Calculated properties

* Co2(TeO3)F2 [Pnma]: r2SCAN+U Cv (T = 50 K) 27.2 J/(mol K), Cv (T = 100 K) 77.6 J/(mol K), Cv (T = 200 K) 136.8 J/(mol K), Cv (T = 298 K) 163.2 J/(mol K), Cv (T = 600 K) 188.0 J/(mol K), Cv (T = 1000 K) 195.2 J/(mol K)
* amorphous Ta18Al14.8O67.2: r2SCAN+rVV10 (remark: a learned potential made the glass) vibrational contribution to the entropy at 300 K 2.12 k_B per atom, ZPVE 79.3 meV atom⁻¹
* amorphous Sn22.7Ga12.8O64.5: r2SCAN+rVV10 (remark: a learned potential made the glass) vibrational contribution to the entropy at 300 K 2.32 k_B per atom, ZPVE 69.9 meV atom⁻¹
* Sr2Au6Sn3 [#189]: DFT-r2SCAN energy above the convex hull 58 meV atom⁻¹, cohesive energy 3.56 eV atom⁻¹, density of states at the Fermi level 0.41 per eV per atom, band-structure Sommerfeld coefficient γ_band 10.6 mJ/(mol K²), mass per unit volume 10.44 g/cc, formation enthalpy with spin-orbit coupling -0.476 eV atom⁻¹
* CoRh2Ni [#119]: PBEsol+DMFT electronic specific heat coefficient 33.292 mJ/(mol K²)
* amorphous Si16.6Al12.1La11.7O40.5N19: r2SCAN+rVV10 (remark: a learned potential made the glass) vibrational contribution to the entropy at 300 K 2.00 k_B per atom, ZPVE 87.4 meV atom⁻¹
* IrMoO6 [#14]: DFT-r2SCAN energy above the convex hull 123 meV atom⁻¹, cohesive energy 5.00 eV atom⁻¹, density of states at the Fermi level 0.15 per eV per atom, band-structure Sommerfeld coefficient γ_band 2.88 mJ/(mol K²), mass per unit volume 6.27 g/cc, formation enthalpy with spin-orbit coupling -1.284 eV atom⁻¹
* MgGa5Al [P4/mmm]: DFT-r2SCAN energy above the convex hull 100 meV atom⁻¹, cohesive energy 2.75 eV atom⁻¹, density of states at the Fermi level 0.32 per eV per atom, band-structure Sommerfeld coefficient γ_band 5.32 mJ/(mol K²), mass per unit volume 5.17 g/cc